First-principles data

crystal  symmetry  method  result
MnAs2O6  P-31m  Boltzmann equation in r2SCAN+U  wave-like tunneling fraction of the lattice thermal conductivity at 300 K from the Boltzmann transport equation with r2SCAN+U 1.99 %; average frequency-normalised phonon broadening at 300 K from r2SCAN+U Boltzmann transport calculations 1.02 %
Fe1 Mn1 O5 Y1  #55  Boltzmann equation in r2SCAN+U  wave-like tunneling fraction of the lattice thermal conductivity at 300 K from the Boltzmann transport equation with r2SCAN+U 5.43 %; average frequency-normalised phonon broadening at 300 K at the r2SCAN+U level 1.4 %
Mn7SiO12  I41/acd  Boltzmann equation in r2SCAN+U  wave-like tunneling fraction of the lattice thermal conductivity at 300 K from the Boltzmann transport equation with r2SCAN+U 32.88 %; average frequency-normalised phonon broadening at 300 K from r2SCAN+U Boltzmann transport calculations 2.41 %
Ba1 O9 V4  #13  Boltzmann equation in r2SCAN+U  wave-like tunneling fraction of the lattice thermal conductivity at 300 K from the Boltzmann transport equation with r2SCAN+U 11.67 %; average frequency-normalised phonon broadening at 300 K at the r2SCAN+U level 1.8 %